Simulation summary

Holes in pyrite-type PdN2 in Pa-3 was studied in r2SCAN+SOC (remark: The undoped crystal's own electrons and holes change the coefficient by 10 μV/K or more up to 10²⁰ per cm³ at 300 K, up to 10²¹ at 600 K and up to 10²¹ at 900 K, and the second set's often at heavier doping and lower temperature too. Those values hang on the gap, and on giving electrons and holes the same relaxation time. r2SCAN usually makes a gap too narrow. HSE06 gives these bands a gap of 0.16 eV), where its Seebeck coefficient S at T = 900 K and doping concentration 1e+18 cm⁻³ equals 11 μV K⁻¹, its Seebeck coefficient S at T = 900 K and doping concentration 1e+19 cm⁻³ equals 12 μV K⁻¹, its Seebeck coefficient S at T = 900 K and doping concentration 1e+20 cm⁻³ equals 23 μV K⁻¹ and its Seebeck coefficient S at T = 900 K and doping concentration 1e+21 cm⁻³ equals 97 μV K⁻¹.
Holes in FeP4 in C2221 was studied in r2SCAN+SOC (remark: The undoped crystal's own electrons and holes change the coefficient by 10 μV/K or more up to 10¹⁸ per cm³ at 900 K, and the second set's often at heavier doping and lower temperature too. Those values hang on the gap, and on giving electrons and holes the same relaxation time. r2SCAN usually makes a gap too narrow. HSE06 gives these bands a gap of 1.81 eV), where its peak τ-scaled power factor σS²/τ at room temperature equals 12 ×10¹⁰ W/(m K² s), its peak τ-scaled power factor σS²/τ at 600 K equals 29 ×10¹⁰ W/(m K² s) and its peak τ-scaled power factor σS²/τ at 900 K equals 42 ×10¹⁰ W/(m K² s).